1. CaF3Ni (Pm-3m, cubic): GGA-PBEsol ΔE_f -2.1 eV per atom